Simulation summary

the study of a defect (r2SCAN, against HSE06's band edges) predicts that a H interstitial in ordered BeTe0.5Se0.5 (I-42d) has a defect formation enthalpy at mid-gap E_F under the growth conditions most favourable to the defect of 2.05 eV. the study of a defect (r2SCAN, against HSE06's band edges) predicts that a Cu interstitial in ordered CdSe0.75S0.25 (Pmn2_1) has a defect formation enthalpy at mid-gap E_F under the growth conditions most favourable to the defect of 0.63 eV and a formation energy of the interstitial with the Fermi level at midgap, referenced to the pure element of 0.63 eV. the study of a defect (r2SCAN+rVV10, against HSE06's band edges) predicts that Zn on the Sn site in magnesium zinc tin arsenide (MgZnSn2As4) (I-4) has a defect formation enthalpy at mid-gap E_F under the growth conditions most favourable to the defect of 1.39 eV and a formation energy of the defect on its preferred site (Fermi level at midgap, most favourable chemical potentials) of 1.39 eV. the study of a defect (r2SCAN+rVV10, against HSE06's band edges) predicts that a H interstitial in mercury zinc beryllium telluride (HgZn2BeTe4) (I-42m) has a defect formation enthalpy at mid-gap E_F under the growth conditions most favourable to the defect of 2.04 eV. the study of a defect (r2SCAN, against HSE06's band edges) gives a Mg interstitial in yttrium tantalum nitride (YTa3N6) (P2_1/m) a defect formation enthalpy at mid-gap E_F under the growth conditions most favourable to the defect of 1.97 eV and a formation energy of the interstitial with the Fermi level at midgap, referenced to the pure element of -0.30 eV. the study of a defect (r2SCAN+rVV10, against HSE06's band edges, with one trapped carrier's self-interaction removed) gives Ag at the Mg position in ordered Mg0.25Cd0.75S (P-43m) a defect formation enthalpy at mid-gap E_F under the growth conditions most favourable to the defect of 0.63 eV. the study of a defect (r2SCAN, against HSE06's band edges) predicts that an Ag interstitial in yttrium bismuth sulfide (Y3BiS6) (P2_1/m) has a defect formation enthalpy at mid-gap E_F under the growth conditions most favourable to the defect of 0.38 eV and a silver interstitial defect formation energy relative to the pure element, with the Fermi level at midgap of 0.38 eV. the study of a defect (r2SCAN, against HSE06's band edges) gives a vanadium interstitial in Cd2GeSiP4 (I-4) a defect formation enthalpy at mid-gap E_F under the growth conditions most favourable to the defect of 3.49 eV and a formation energy of the interstitial with the Fermi level at midgap, referenced to the pure element of 1.98 eV.